When the Sr-Ca-Zn compound Sr$_{4}$Ca$_{3}$Zn (space group P4/mmm) is calculated with DFT (r2SCAN), the calculated band gap is 0.00 eV. When F-43m ZnS(100) on Fm-3m LiCl(100) is calculated with r2SCAN+rVV10, the work of separation is 0.303 J/m², the shortest distance across is 2.49 Å and the interface dipole is 1.17 eV. When Tl3CeF7 (space group Cm) is calculated with hybrid DFT (HSE06), the calculated band gap is 2.92 eV. We ran HISS+SOC on Ta$_{3}$N$_{2}$ (tantalum nitride) (space group R-3c) and found that its density of states within about 0.2 eV of the Fermi level is 0.323 states/eV per atom. We ran r2SCAN+U on MnIrO4 (space group Cmmm) and found that its mean Bader charge (Mn) is 1.95 e, its mean Bader charge (Ir) is 2.02 e and its mean Bader charge (O) is -0.99 e. When the Co-Ag-Cu-Au compound Co$_{3}$AgCu$_{2}$Au$_{2}$ (space group R3m) is calculated with DFT (r2SCAN), the net magnetic moment is 0.72 μB per atom. When K$_{2}$Tl$_{3}$NpO$_{6}$ (potassium thallium neptunium oxide) (space group C2/m) is calculated with DFT (r2SCAN), the distance to the next valence band is 0.58 eV. We ran r2SCAN+rVV10 on PtSeS (space group C2/m) and found that its mean electron effective mass is 0.46 electron masses. We ran r2SCAN+rVV10 on RhGeTe$_{4}$ (space group Cmc2$_{1}$) and found that its electrons per atom (filled shells, Rh 4d) is 8.3, its band centre from the Fermi level (filled shells, Rh 4d) is -2.75 eV, its electrons per atom (filled shells, Ge 4s) is 1.6, its band centre from the Fermi level (filled shells, Ge 4s) is -8.56 eV, its electrons per atom (filled shells, Ge 4p) is 2.4 and its electrons per atom (filled shells, Te 5s) is 1.9. We ran DFT (r2SCAN) on the (311) surface of Lu2MnSe4 (space group Fd-3m) and found that its surface energy is 0.71 J/m². When the Li-Pt compound Li$_{5}$Pt (space group P4/mmm) is calculated with DFT (PBEsol) (remark: without LO-TO splitting), the highest zone-center phonon frequency is 455 cm⁻¹. We ran DFT (r2SCAN) on NiP (nickel phosphide) (space group Cmc2$_{1}$) and found that its electron phonon coupling lambda is 0.29, its three lowest branches share of lambda is 21 %, its superconducting temperature is 0.00 K, its superconducting temperature anisotropic is 0.00 K, its Sommerfeld coefficient with phonon enhancement is 2.1 mJ/(K² mol of formula units) and its states of both spins at Fermi level is 0.34 per eV per atom. When LaPO4 (space group Cmcm) is calculated with r2SCAN shifted to the HSE06 gap, the refractive index at long wavelengths is 1.69, the electronic permittivity is 2.86, the refractive index at 589 nm is 1.71, the birefringence at long wavelengths is 0.058, the birefringence at 589 nm is 0.060 and the Abbe number is 75. In experiments on LaPO4 (monazite, P21/c), the refractive index is 1.787 (at 589 nm, middle principal value). When Sr2BiInO6 (space group Pn-3) is calculated with DFT (r2SCAN), the energy above hull is 30 meV/atom, the cohesive energy is 4.66 eV/atom, the density is 6.90 g/cm³ and the formation energy with spin-orbit coupling is -2.077 eV/atom. When AgScS2O8 (space group C2/m) is calculated with DFT (PBEsol), the median energy of the optical transitions is 9.830 eV. We ran DFT (r2SCAN) on the Mg-Hf-Pt-Al compound MgHfPt$_{2}$Al$_{2}$ (space group P-3m1) and found that its unscreened plasma energy of free electrons is 5.51 eV, its least unscreened plasma energy over polarisations is 5.36 eV, its lowest plasmon is 15.82 eV, its sunlight absorbed by an opaque piece is 39 %, its daylight through a 10 nm film is 28 % and its width of hyperbolic range is 0.00 eV. When CdZnS$_{2}$ (cadmium zinc sulfide) (space group Pna2$_{1}$) is calculated with DFT (r2SCAN), the energy above hull is 6 meV/atom, the cohesive energy is 3.00 eV/atom and the density is 4.51 g/cm³. We ran DFT (r2SCAN) on Cu2GaF6 (space group Pnnm) and found that its mean on site force constant (Cu) is 121 N/m, its mean on site force constant (Ga) is 336 N/m and its mean on site force constant (F) is 111 N/m. When ZrGe7F32 (space group I-43m) is calculated with optB86b-vdW, the density is 3.19 g/cm³ and the energy above competing phases is 30 meV/atom. When TiNbCoSi$_{2}$ (titanium niobium cobalt silicide) (space group I-4m2) (at 5 GPa) is calculated with DFT (PBEsol), the calculated band gap is 0.00 eV. When HfZr$_{2}$Pd$_{4}$As$_{4}$ (hafnium zirconium palladium arsenide) (space group Pm) is calculated with DFT (r2SCAN), the elastic constant (C11) is 175 GPa, the elastic constant (C12) is 101 GPa, the elastic constant (C13) is 88.8 GPa, the elastic constant (C22) is 202 GPa, the elastic constant (C23) is 111 GPa and the elastic constant (C33) is 242 GPa. We ran r2SCAN+rVV10 with HSE06 band edges on rhombohedral RbTmO$_{2}$(10-11)/tetragonal copper gallium diselenide (110) (remark: 4f levels left out) and found that its valence offset (film less substrate) is -1.80 eV and its conduction offset (film less substrate) is 1.95 eV. We ran r2SCAN with HSE06 band edges on In on Sc's site in Sc3InS6 (space group R3) (site 3a at 0 0 0, in the growth that favours it most) (remark: further charges may be stable) and found that its formation energy with Fermi level at valence band top (charge +4) is -0.47 eV, its formation energy with Fermi level at valence band top (charge +3) is 0.08 eV, its formation energy with Fermi level at valence band top (charge +2) is 0.22 eV and its formation energy with Fermi level at valence band top (charge 0) is -0.06 eV. We ran DFT (r2SCAN) on K3Ba2CeO6 (space group C2/m) and found that its nearest neighbours (Ce–O) is 2.26 Å, its nearest neighbours (Ba–O) is 2.65 Å and its nearest neighbours (K–O) is 2.73 Å.